| Compound | Space group | System | Theory | Result |
|---|---|---|---|---|
| SrMnGe | P4/nmm | - | HSE06 | computed energy gap 0.26 eV |
| monoclinic MnH2C6O4S | C2/c | - | r2SCAN+rVV10 | Mn 3d orbital occupancy per atom 5.2; Mn 3d-band center vs. VBM (occupied states) -1.70 eV; H 1s orbital occupancy per atom 0.7; H 1s-band center vs. VBM (occupied states) -7.77 eV; C 2p orbital occupancy per atom 2.4; C 2p-band center vs. VBM (occupied states) -6.27 eV |
| triclinic C12H13BF2O4 | P-1 | - | r2SCAN+rVV10 shifted to the HSE06 gap | computed E_onset − E_g 0.04 eV; E_onset (direct absorption, α = 10/μm) 3.52 eV; direct optical absorption coefficient α at λ = 589 nm 0.00 per μm; ideal solar cell efficiency η (thickness L = 0.5 μm, direct absorption) 1.2 % |
| NiAuSnSb (nickel gold tin antimonide) | - | thin (11-20)-oriented layer, around 10 Å in thickness, indices relative to the ordered structure's axes, outermost Sn exchanged for Ge | SG4 | E_vac − E_F 4.51 eV |
| tetragonal Pd5TlAs (palladium thallium arsenide) | P4/mmm | - | r²SCAN | vibrational free energy F_vib at T = 50 K 24 meV atom⁻¹; vibrational free energy F_vib at T = 100 K 18 meV atom⁻¹; vibrational free energy F_vib at T = 200 K -5 meV atom⁻¹; vibrational free energy F_vib at T = 298 K -41 meV atom⁻¹; vibrational free energy F_vib at T = 600 K -193 meV atom⁻¹; vibrational free energy F_vib at T = 1000 K -454 meV atom⁻¹ |
| GeV2S4 | P-3m1 | - | r²SCAN | V/N 18.9 Å3/atom |
| orthorhombic Na2PtS2 (sodium platinum sulfide) | Immm | - | RPA@r2SCAN | enthalpy of formation -1.06 eV per atom |
| tetragonal Cr2MnRu intermetallic | P4mm | - | r²SCAN | mean net atomic charge of Cr from Bader analysis 0.29 e; mean net atomic charge of Mn from Bader analysis 0.35 e; mean net atomic charge of Ru from Bader analysis -0.93 e |